First-principles data

## Zn3PSb in Pmm2
GGA-PBEsol results
cell volume (5 atoms): 103.0 Å³

## O2RbV in I-42d
GGA-PBE results
cell volume: 278.4 Å³
number of atoms in the cell: 16
volume per atom: 17.40 Å³

## ScPd6PbGe in P-6
WC results
cell volume: 146.4 Å³
number of formula units Z: 1

## Ru2SnU2 in P4/mbm
r²SCAN results
cell volume (Z = 2): 202.0 Å³

## BeTa2 in I4/mcm
SevenNet-0 (machine-learned potential) results
cell volume (12 atoms): 180.8 Å³

## WTiGe2 in P-6m2
vdW-DF3-opt2 results
cell volume: 63.25 Å³
number of atoms in the cell: 4

## AmLaO6Ra2 in I4/m
r²SCAN results
cell volume: 357.8 Å³
number of atoms in the cell: 20

## AlNaSe4Sn in I-4
HSE results
cell volume: 419.4 Å³
number of atoms in the cell: 14
volume per atom: 29.96 Å³